ZrSc$_{3}$C$_{2}$Sb$_{2}$ (P3m1) / r2SCAN meta-GGA / electric field gradient V$_{zz}$ at Zr 2.09 ×10²¹ V/m² / η$_{Q}$(Zr) 0.00 / magnitude of the Zr quadrupole coupling constant 8.88 MHz / position of the highest-frequency peak in the zirconium NQR spectrum 2.66 MHz
Zn$_{3}$PAt$_{3}$ (Pm) / r2SCAN+rVV10 / electric field gradient V$_{zz}$ at P -0.51 ×10²¹ V/m² / η$_{Q}$(P) 0.91
GdNaSe$_{2}$ (R$\bar{3}$m) / r2SCAN+rVV10 / electric field gradient V$_{zz}$ at Na -0.069 ×10²¹ V/m² / η$_{Q}$(Na) 0.01 / magnitude of the Na quadrupole coupling constant 0.175 MHz / position of the highest-frequency peak in the sodium NQR spectrum 0.087 MHz / electric field gradient V$_{zz}$ at Gd 1.95 ×10²¹ V/m² / η$_{Q}$(Gd) 0.03
MgPd4Te (Amm2) / r2SCAN meta-GGA / electric field gradient V$_{zz}$ at Mg -0.63 ×10²¹ V/m² / η$_{Q}$(Mg) 0.35 / magnitude of the Mg quadrupole coupling constant 3.05 MHz / position of the highest-frequency peak in the magnesium NQR spectrum 0.894 MHz / electric field gradient V$_{zz}$ at Te 7.78 ×10²¹ V/m² / η$_{Q}$(Te) 0.24
PuAgTlCl$_{5}$ (C2/c) / r2SCAN+U / electric field gradient V$_{zz}$ at Tl 10.8 ×10²¹ V/m² / η$_{Q}$(Tl) 0.85 / electric field gradient V$_{zz}$ at Ag -3.81 ×10²¹ V/m² / η$_{Q}$(Ag) 0.83
Zn$_{2}$IrCa$_{6}$ (P2$_{1}$/c) / r2SCAN meta-GGA / electric field gradient V$_{zz}$ at Zn 2.03 ×10²¹ V/m² / η$_{Q}$(Zn) 0.87 / magnitude of the Zn quadrupole coupling constant 5.99 MHz / position of the highest-frequency peak in the zinc NQR spectrum 1.62 MHz
Cr2Se2IBr (Pmm2) / r2SCAN+rVV10 / electric field gradient V$_{zz}$ at I -32.8 ×10²¹ V/m² / η$_{Q}$(I) 0.01 / magnitude of the I quadrupole coupling constant 546 MHz / position of the highest-frequency peak in the iodine NQR spectrum 164 MHz / electric field gradient V$_{zz}$ at Br -20.9 ×10²¹ V/m² / η$_{Q}$(Br) 0.28
Cu$_{2}$NiTi$_{3}$P$_{6}$O$_{24}$ (P1) / r2SCAN+U / electric field gradient V$_{zz}$ at Ni 1.38 ×10²¹ V/m² / η$_{Q}$(Ni) 0.74 / magnitude of the Ni quadrupole coupling constant 5.40 MHz / position of the highest-frequency peak in the nickel NQR spectrum 2.94 MHz
La$_{2}$BC$_{2}$ (C2/m) / r2SCAN meta-GGA / electric field gradient V$_{zz}$ at La 22.3 ×10²¹ V/m² / η$_{Q}$(La) 0.08 / magnitude of the La quadrupole coupling constant 111 MHz / position of the highest-frequency peak in the lanthanum NQR spectrum 23.8 MHz / electric field gradient V$_{zz}$ at B -3.05 ×10²¹ V/m² / η$_{Q}$(B) 0.01
YPd4Al8 (I4/mmm) / r2SCAN meta-GGA / electric field gradient V$_{zz}$ at Y 1.78 ×10²¹ V/m² / η$_{Q}$(Y) 0.00
VUP (Pnma) / r2SCAN meta-GGA / electric field gradient V$_{zz}$ at V 2.31 ×10²¹ V/m² / η$_{Q}$(V) 0.68 / magnitude of the V quadrupole coupling constant 2.91 MHz / position of the highest-frequency peak in the vanadium NQR spectrum 0.592 MHz / electric field gradient V$_{zz}$ at P 0.91 ×10²¹ V/m² / η$_{Q}$(P) 0.38
NiS$_{2}$O$_{8}$ (C2/m) / r2SCAN+U+rVV10 / electric field gradient V$_{zz}$ at Ni -3.50 ×10²¹ V/m² / η$_{Q}$(Ni) 0.54 / magnitude of the Ni quadrupole coupling constant 13.7 MHz / position of the highest-frequency peak in the nickel NQR spectrum 7.18 MHz / electric field gradient V$_{zz}$ at S -4.51 ×10²¹ V/m² / η$_{Q}$(S) 0.12
belovite-type NaSr$_{3}$GdP$_{3}$O$_{12}$F / r2SCAN meta-GGA / electric field gradient V$_{zz}$ at Na -1.11 ×10²¹ V/m² / η$_{Q}$(Na) 0.00 / magnitude of the Na quadrupole coupling constant 2.80 MHz / position of the highest-frequency peak in the sodium NQR spectrum 1.40 MHz / electric field gradient V$_{zz}$ at Sr 4.72 ×10²¹ V/m² / η$_{Q}$(Sr) 0.46
FeNaI$_{4}$ (I$\bar{4}$) / r2SCAN+U+rVV10 / electric field gradient V$_{zz}$ at Na 0.32 ×10²¹ V/m² / η$_{Q}$(Na) 0.00 / magnitude of the Na quadrupole coupling constant 0.815 MHz / position of the highest-frequency peak in the sodium NQR spectrum 0.408 MHz / electric field gradient V$_{zz}$ at Fe 2.26 ×10²¹ V/m² / η$_{Q}$(Fe) 0.00
ordered Hf$_{0.5}$Zr$_{0.5}$Ru (P4/mmm) / r2SCAN meta-GGA / electric field gradient V$_{zz}$ at Hf -0.53 ×10²¹ V/m² / η$_{Q}$(Hf) 0.00 / magnitude of the Hf quadrupole coupling constant 43.5 MHz / position of the highest-frequency peak in the hafnium NQR spectrum 9.33 MHz / electric field gradient V$_{zz}$ at Zr 0.33 ×10²¹ V/m² / η$_{Q}$(Zr) 0.00
CsTlCoI4 (P21/m) / r2SCAN+U+rVV10 / electric field gradient V$_{zz}$ at Co 1.02 ×10²¹ V/m² / η$_{Q}$(Co) 0.81 / magnitude of the Co quadrupole coupling constant 10.3 MHz / position of the highest-frequency peak in the cobalt NQR spectrum 2.06 MHz
Ni$_{3}$Ca$_{3}$Ge (Cmcm) / r2SCAN meta-GGA / electric field gradient V$_{zz}$ at Ge 7.64 ×10²¹ V/m² / η$_{Q}$(Ge) 0.52 / magnitude of the Ge quadrupole coupling constant 36.2 MHz / position of the highest-frequency peak in the germanium NQR spectrum 5.90 MHz
La$_{2}$PTe (R$\bar{3}$m) / r2SCAN+rVV10 / electric field gradient V$_{zz}$ at Te 1.46 ×10²¹ V/m² / η$_{Q}$(Te) 0.00
Mn$_{2}$Cu$_{3}$O$_{8}$ (P$\bar{1}$) / r2SCAN+U / electric field gradient V$_{zz}$ at Mn 2.33 ×10²¹ V/m² / η$_{Q}$(Mn) 0.46 / magnitude of the Mn quadrupole coupling constant 18.6 MHz / position of the highest-frequency peak in the manganese NQR spectrum 5.37 MHz
KHgO$_{3}$C$_{3}$N$_{3}$ (Pnma) / r2SCAN meta-GGA / electric field gradient V$_{zz}$ at K 0.51 ×10²¹ V/m² / η$_{Q}$(K) 0.73 / magnitude of the K quadrupole coupling constant 0.747 MHz / position of the highest-frequency peak in the potassium NQR spectrum 0.405 MHz
NiPbTeO$_{6}$ (P$\bar{3}$1c) / r2SCAN+U / electric field gradient V$_{zz}$ at Te 3.52 ×10²¹ V/m² / η$_{Q}$(Te) 0.00 / electric field gradient V$_{zz}$ at O -13.1 ×10²¹ V/m² / η$_{Q}$(O) 0.54 / magnitude of the O quadrupole coupling constant 8.08 MHz / position of the highest-frequency peak in the oxygen NQR spectrum 2.31 MHz
Sc3NS2 (P-3m1) / r2SCAN meta-GGA / electric field gradient V$_{zz}$ at N -0.46 ×10²¹ V/m² / η$_{Q}$(N) 0.00 / magnitude of the N quadrupole coupling constant 0.230 MHz / position of the highest-frequency peak in the nitrogen NQR spectrum 0.172 MHz / electric field gradient V$_{zz}$ at S 1.96 ×10²¹ V/m² / η$_{Q}$(S) 0.00
Y2HfNbN4 (P2/m) / r2SCAN meta-GGA / electric field gradient V$_{zz}$ at Hf -2.52 ×10²¹ V/m² / η$_{Q}$(Hf) 0.48 / magnitude of the Hf quadrupole coupling constant 206 MHz / position of the highest-frequency peak in the hafnium NQR spectrum 43.0 MHz / electric field gradient V$_{zz}$ at Nb -1.75 ×10²¹ V/m² / η$_{Q}$(Nb) 0.88
La3MgN (Pmmm) / r2SCAN+rVV10 / electric field gradient V$_{zz}$ at Mg 1.26 ×10²¹ V/m² / η$_{Q}$(Mg) 0.63 / magnitude of the Mg quadrupole coupling constant 6.04 MHz / position of the highest-frequency peak in the magnesium NQR spectrum 1.70 MHz / electric field gradient V$_{zz}$ at N -1.08 ×10²¹ V/m² / η$_{Q}$(N) 0.86
PtYSi$_{3}$ (P2/m) / r2SCAN meta-GGA / electric field gradient V$_{zz}$ at Y 1.80 ×10²¹ V/m² / η$_{Q}$(Y) 0.17
La6SnP2Te3 (C2/m) / r2SCAN+rVV10 / electric field gradient V$_{zz}$ at Sn 1.67 ×10²¹ V/m² / η$_{Q}$(Sn) 0.36 / electric field gradient V$_{zz}$ at P -0.51 ×10²¹ V/m² / η$_{Q}$(P) 0.77
Y8CuAs3Te4 (R-3m) / r2SCAN+rVV10 / electric field gradient V$_{zz}$ at Cu 0.09 ×10²¹ V/m² / η$_{Q}$(Cu) 0.00 / magnitude of the Cu quadrupole coupling constant 0.503 MHz / position of the highest-frequency peak in the copper NQR spectrum 0.252 MHz / electric field gradient V$_{zz}$ at As 0.56 ×10²¹ V/m² / η$_{Q}$(As) 1
TiBa$_{3}$S$_{5}$ (I4/mcm) / r2SCAN+rVV10 / electric field gradient V$_{zz}$ at Ti -1.34 ×10²¹ V/m² / η$_{Q}$(Ti) 0.00 / magnitude of the Ti quadrupole coupling constant 7.98 MHz / position of the highest-frequency peak in the titanium NQR spectrum 1.71 MHz
Rh$_{5}$TaTi$_{6}$ (Immm) / r2SCAN meta-GGA / electric field gradient V$_{zz}$ at Ta -2.93 ×10²¹ V/m² / η$_{Q}$(Ta) 0.18 / magnitude of the Ta quadrupole coupling constant 225 MHz / position of the highest-frequency peak in the tantalum NQR spectrum 48.0 MHz
C6H6CdINO3 (P-1) / r2SCAN+rVV10 / electric field gradient V$_{zz}$ at I -16.7 ×10²¹ V/m² / η$_{Q}$(I) 0.69 / magnitude of the I quadrupole coupling constant 278 MHz / position of the highest-frequency peak in the iodine NQR spectrum 77.3 MHz
Al$_{3}$ZnSr$_{3}$Ge$_{2}$ (P$\bar{6}$2m) / r2SCAN meta-GGA / electric field gradient V$_{zz}$ at Ge -17.1 ×10²¹ V/m² / η$_{Q}$(Ge) 0.00 / magnitude of the Ge quadrupole coupling constant 80.9 MHz / position of the highest-frequency peak in the germanium NQR spectrum 13.5 MHz
RuCeSi$_{3}$ (I4mm) / r2SCAN meta-GGA / electric field gradient V$_{zz}$ at Ru -3.93 ×10²¹ V/m² / η$_{Q}$(Ru) 0.08 / magnitude of the Ru quadrupole coupling constant 43.7 MHz / position of the highest-frequency peak in the ruthenium NQR spectrum 13.1 MHz